Formula  Symmetry  Method  Result
C2GeSbV4  #187  DFT (r2SCAN)  imaginary dielectric function ε2 (interband only) at 0.5 eV 68; imaginary dielectric function ε2 (interband only) at 0.75 eV 56; imaginary dielectric function ε2 (interband only) at 1 eV 56; imaginary dielectric function ε2 (interband only) at 1.25 eV 41; imaginary dielectric function ε2 (interband only) at 1.5 eV 26; imaginary dielectric function ε2 (interband only) at 2 eV 17
SbSnTa6  #200  DFT (r2SCAN)  imaginary dielectric function ε2 (interband only) at 3 eV 19; imaginary dielectric function ε2 (interband only) at 5 eV 13
CInNbTa  #164  DFT (r2SCAN)  imaginary dielectric function ε2 (interband only) at 0.5 eV 22; imaginary dielectric function ε2 (interband only) at 0.75 eV 25; imaginary dielectric function ε2 (interband only) at 1 eV 34; imaginary dielectric function ε2 (interband only) at 1.25 eV 25; imaginary dielectric function ε2 (interband only) at 1.5 eV 15; imaginary dielectric function ε2 (interband only) at 2 eV 16
Cs2InSb2Sr  #72  r2SCAN+rVV10  imaginary dielectric function ε2 (interband only) at 3 eV 9.4; imaginary dielectric function ε2 (interband only) at 5 eV 3.5
Ni4P4Ta5  #87  DFT (r2SCAN)  imaginary dielectric function ε2 (interband only) at 3 eV 17; imaginary dielectric function ε2 (interband only) at 5 eV 12
CaPPt3  #129  DFT (r2SCAN)  imaginary dielectric function ε2 (interband only) at 3 eV 12; imaginary dielectric function ε2 (interband only) at 5 eV 5.6
BaGaPt3Si  #63  DFT (r2SCAN)  imaginary dielectric function ε2 (interband only) at 3 eV 14; imaginary dielectric function ε2 (interband only) at 5 eV 5.4
Al2Co  #139  DFT (r2SCAN)  imaginary dielectric function ε2 (interband only) at 3 eV 23; imaginary dielectric function ε2 (interband only) at 5 eV 16
AuCaPtY  #38  DFT (r2SCAN)  imaginary dielectric function ε2 (interband only) at 3 eV 9.8; imaginary dielectric function ε2 (interband only) at 5 eV 5.9
Al3NiPd2  #123  DFT (r2SCAN)  imaginary dielectric function ε2 (interband only) at 0.5 eV 27; imaginary dielectric function ε2 (interband only) at 0.75 eV 7.1; imaginary dielectric function ε2 (interband only) at 1 eV 2.6; imaginary dielectric function ε2 (interband only) at 1.25 eV 1.5; imaginary dielectric function ε2 (interband only) at 1.5 eV 1.3; imaginary dielectric function ε2 (interband only) at 2 eV 3.3
AuLa2Rh  #38  DFT (r2SCAN)  imaginary dielectric function ε2 (interband only) at 3 eV 12; imaginary dielectric function ε2 (interband only) at 5 eV 6.9
Ti8Si2C3N3  P-3m1  DFT (r2SCAN)  imaginary dielectric function ε2 (interband only) at 0.5 eV 74; imaginary dielectric function ε2 (interband only) at 0.75 eV 53; imaginary dielectric function ε2 (interband only) at 1 eV 39; imaginary dielectric function ε2 (interband only) at 1.25 eV 32; imaginary dielectric function ε2 (interband only) at 1.5 eV 29; imaginary dielectric function ε2 (interband only) at 2 eV 24